Simulation summary

With PET-OMAD-S (machine-learned potential), we obtain for W3Mo5N8 (P-3m1) a conventional cell volume of 158.5 Å³ and a number of formula units Z of 1.
Calculations on Ta2Mo4C3N3 (P3m1) with DFT (r2SCAN) yield a unit-cell volume of 124.0 Å³ and a number of atoms in the cell of 12.
With DFT (PBE), we obtain for Sc2Hf4O11 (P1) a unit-cell volume of 210.8 Å³, a number of formula units Z of 1 and a volume per atom of 12.40 Å³.
Calculations on NiAu2Zn (I-4m2) with BEEF-vdW yield a volume of the unit cell of 125.3 Å³ and a number of atoms in the cell of 8.
With GFN1-xTB (tight binding), we obtain for SnPbSi4Ge6 (C2) a volume of the conventional unit cell (Z = 2) of 605.6 Å³.
Calculations on ordered In3Se0.5S0.5 (P2/m) with DFT (r2SCAN) yield a volume of the conventional unit cell (8 atoms) of 207.9 Å³ and a volume per atom of 25.99 Å³.
With DFT (r2SCAN), we obtain for ScPtAl2 (P4/mmm) a volume of the unit cell of 67.36 Å³ and a number of atoms in the cell of 4.
With r2SCAN+rVV10, we obtain for Sr2CaPBi (P4/mmm) a unit cell volume (Z = 1) of 178.4 Å³.
Calculations on CsKVBr6 (Cm) with r2SCAN+U+rVV10 yield a cell volume of 563.6 Å³, a number of formula units Z of 2 and a volume per atom of 31.31 Å³.
With DFT (r2SCAN), we obtain for calcium metavanadate (C2/m) a conventional cell volume of 255.2 Å³, a number of atoms in the cell of 18 and a volume per atom of 14.18 Å³.
With r2SCAN+U, we obtain for Mn2TiO6 (P-31m) a cell volume of 85.59 Å³, a number of formula units Z of 1 and a volume per atom of 9.510 Å³.
With r2SCAN+D3(BJ), we obtain for Ti3TaS2Te5Se (Pm) a volume of the conventional unit cell of 299.9 Å³ and a number of formula units Z of 1.
Calculations on Y6PbGe3Si4 (P1) with MACE-MPA-0 (machine-learned potential) yield a cell volume V (Z = 1) of 315.2 Å³.
Calculations on Hf2ZnN (P6_3/mmc) with DFT (r2SCAN) yield a unit-cell volume of 124.2 Å³, a number of atoms in the cell of 8 and a volume per atom of 15.53 Å³.
With r2SCAN+rVV10, we obtain for Hg2IrF6 (P4_2/mnm) a cell volume (18 atoms) of 352.4 Å³ and a volume per atom of 19.58 Å³.
Calculations on Nb2O2F3 (C2/c) with DFT (r2SCAN) yield a unit-cell volume (Z = 4) of 360.3 Å³.
Calculations on Y2Zn3Al (Imm2) with DFT (r2SCAN) yield a unit-cell volume (Z = 2) of 251.6 Å³.
With DFT (r2SCAN), we obtain for Rh2PtSn (Pmmn) a unit cell volume of 124.4 Å³, a number of formula units Z of 2 and a volume per atom of 15.55 Å³.
With DFT (r2SCAN), we obtain for thallium antimony telluride (R3m) a cell volume V (hexagonal axes) of 416.3 Å³ and a number of atoms in the cell of 12.
With PET-MAD-S 1.6 (machine-learned potential), we obtain for Ag2C2N2TeS (Pmn21) a unit cell volume (16 atoms) of 368.4 Å³ and a volume per atom of 23.03 Å³.
With hybrid DFT (HSE06), we obtain for TiNiAs (P6_3/mmc) a cell volume of 81.17 Å³, a number of atoms in the cell of 6 and a volume per atom of 13.53 Å³.
Calculations on Pt2NiCuAl6 (P3m1) with DFT (PBEsol) yield a unit cell volume (Z = 1) of 149.9 Å³.
Calculations on Mo2GaB (P6_3/mmc) with DFT (r2SCAN) yield a volume of the unit cell of 108.2 Å³ and a number of formula units Z of 2.
With r2SCAN-L, we obtain for Ag3Sn (P6_3/mmc) a conventional cell volume of 154.7 Å³, a number of atoms in the cell of 8 and a volume per atom of 19.33 Å³.